Simulation summary

Ba2BiScO5 in Cmc21, electrons by HSE06 + SOC → Seebeck coefficient at 300 K (doping 1e+18 per cm³) -610 μV/K, Seebeck coefficient at 300 K (doping 1e+19 per cm³) -412 μV/K, Seebeck coefficient at 300 K (doping 1e+20 per cm³) -218 μV/K, Seebeck coefficient at 300 K (doping 1e+21 per cm³) -62 μV/K
Ba$_{4}$Sn$_{2}$O in P2$_{1}$/m, free carriers (electrons) by HSE06 + SOC → Seebeck coefficient at 300 K (doping 1e+18 per cm³) -18 μV/K, Seebeck coefficient at 300 K (doping 1e+19 per cm³) -32 μV/K, Seebeck coefficient at 300 K (doping 1e+20 per cm³) -92 μV/K, Seebeck coefficient at 300 K (doping 1e+21 per cm³) -32 μV/K
BaIrP in P2$_{1}$3, free carriers (electrons) by r²SCAN + SOC (remark: The undoped crystal's own electrons and holes change the coefficient by 10 μV/K or more up to 10²¹ per cm³ at 300 K, up to 10²¹ at 600 K and up to 10²¹ at 900 K, and the second set's often at heavier doping and lower temperature too. Those values, of which some even have their sign reversed, hang on the overlap, and on giving electrons and holes the same relaxation time. r2SCAN can close a real gap. HSE06 gives these bands no gap) → Seebeck coefficient at 300 K (doping 1e+18 per cm³) -1 μV/K, Seebeck coefficient at 300 K (doping 1e+19 per cm³) -1 μV/K, Seebeck coefficient at 300 K (doping 1e+20 per cm³) -1 μV/K, Seebeck coefficient at 300 K (doping 1e+21 per cm³) -1 μV/K
Ba$_{2}$WO$_{5}$ in Pnma, holes by r²SCAN + SOC (remark: The holes are so heavy that they may hop rather than move in bands, which the calculation assumes) → Seebeck coefficient at 300 K (doping 1e+18 per cm³) 743 μV/K, Seebeck coefficient at 300 K (doping 1e+19 per cm³) 545 μV/K, Seebeck coefficient at 300 K (doping 1e+20 per cm³) 347 μV/K, Seebeck coefficient at 300 K (doping 1e+21 per cm³) 157 μV/K
RbNdTe2 in R-3m, electrons by HSE06 hybrid DFT → Seebeck coefficient at 300 K (doping 1e+18 per cm³) -524 μV/K, Seebeck coefficient at 300 K (doping 1e+19 per cm³) -328 μV/K, Seebeck coefficient at 300 K (doping 1e+20 per cm³) -147 μV/K, Seebeck coefficient at 300 K (doping 1e+21 per cm³) -42 μV/K
RbNdO$_{2}$ in R$\bar{3}$m, holes by r²SCAN + SOC → Seebeck coefficient at 300 K (doping 1e+18 per cm³) 806 μV/K, Seebeck coefficient at 300 K (doping 1e+19 per cm³) 608 μV/K, Seebeck coefficient at 300 K (doping 1e+20 per cm³) 411 μV/K, Seebeck coefficient at 300 K (doping 1e+21 per cm³) 228 μV/K
ordered Hf$_{0.5}$Zr$_{0.5}$O$_{2}$ in I4$_{1}$/a, holes by HSE06 + SOC → Seebeck coefficient at 300 K (doping 1e+18 per cm³) 770 μV/K, Seebeck coefficient at 300 K (doping 1e+19 per cm³) 572 μV/K, Seebeck coefficient at 300 K (doping 1e+20 per cm³) 376 μV/K, Seebeck coefficient at 300 K (doping 1e+21 per cm³) 193 μV/K
strontium tungstate in P4/nbm, free carriers (electrons) by r²SCAN + SOC → Seebeck coefficient at 300 K (doping 1e+18 per cm³) -542 μV/K, Seebeck coefficient at 300 K (doping 1e+19 per cm³) -345 μV/K, Seebeck coefficient at 300 K (doping 1e+20 per cm³) -161 μV/K, Seebeck coefficient at 300 K (doping 1e+21 per cm³) -50 μV/K
NiP in Pbca, holes by r²SCAN + SOC (remark: The undoped crystal's own electrons and holes change the coefficient by 10 μV/K or more up to 10²¹ per cm³ at 300 K, up to 10²¹ at 600 K and up to 10²¹ at 900 K, and the second set's often at heavier doping and lower temperature too. Those values, of which some even have their sign reversed, hang on the overlap, and on giving electrons and holes the same relaxation time. r2SCAN can close a real gap. HSE06 gives these bands no gap) → Seebeck coefficient at 300 K (doping 1e+18 per cm³) -4 μV/K, Seebeck coefficient at 300 K (doping 1e+19 per cm³) -4 μV/K, Seebeck coefficient at 300 K (doping 1e+20 per cm³) -4 μV/K, Seebeck coefficient at 300 K (doping 1e+21 per cm³) -1 μV/K
Ca6ZrS8 in Fm-3m, holes by r²SCAN + SOC → Seebeck coefficient at 300 K (doping 1e+18 per cm³) 574 μV/K, Seebeck coefficient at 300 K (doping 1e+19 per cm³) 378 μV/K, Seebeck coefficient at 300 K (doping 1e+20 per cm³) 195 μV/K, Seebeck coefficient at 300 K (doping 1e+21 per cm³) 79 μV/K
lithium tetrachlorozincate in Fd$\bar{3}$m, holes by r²SCAN + SOC → Seebeck coefficient at 300 K (doping 1e+18 per cm³) 720 μV/K, Seebeck coefficient at 300 K (doping 1e+19 per cm³) 521 μV/K, Seebeck coefficient at 300 K (doping 1e+20 per cm³) 326 μV/K, Seebeck coefficient at 300 K (doping 1e+21 per cm³) 144 μV/K
KSCN in Pbcm, electrons by r²SCAN + SOC → Seebeck coefficient at 300 K (doping 1e+18 per cm³) -580 μV/K, Seebeck coefficient at 300 K (doping 1e+19 per cm³) -383 μV/K, Seebeck coefficient at 300 K (doping 1e+20 per cm³) -199 μV/K, Seebeck coefficient at 300 K (doping 1e+21 per cm³) -68 μV/K
GaAl2N3 in Cm, electrons by r²SCAN + SOC → Seebeck coefficient at 300 K (doping 1e+18 per cm³) -328 μV/K, Seebeck coefficient at 300 K (doping 1e+19 per cm³) -148 μV/K, Seebeck coefficient at 300 K (doping 1e+20 per cm³) -40 μV/K
BaTiV$_{2}$O$_{8}$ in P$\bar{3}$m1, holes by HSE06 + SOC → Seebeck coefficient at 300 K (doping 1e+18 per cm³) 628 μV/K, Seebeck coefficient at 300 K (doping 1e+19 per cm³) 430 μV/K, Seebeck coefficient at 300 K (doping 1e+20 per cm³) 232 μV/K, Seebeck coefficient at 300 K (doping 1e+21 per cm³) 56 μV/K
silver sulfide in Cmcm, holes by HSE06 + SOC → Seebeck coefficient at 300 K (doping 1e+18 per cm³) 622 μV/K, Seebeck coefficient at 300 K (doping 1e+19 per cm³) 424 μV/K, Seebeck coefficient at 300 K (doping 1e+20 per cm³) 231 μV/K, Seebeck coefficient at 300 K (doping 1e+21 per cm³) 84 μV/K
Li$_{4}$Ca$_{3}$Si$_{2}$N$_{6}$ in C2/m, holes by r²SCAN + SOC → Seebeck coefficient at 300 K (doping 1e+18 per cm³) 589 μV/K, Seebeck coefficient at 300 K (doping 1e+19 per cm³) 392 μV/K, Seebeck coefficient at 300 K (doping 1e+20 per cm³) 204 μV/K, Seebeck coefficient at 300 K (doping 1e+21 per cm³) 55 μV/K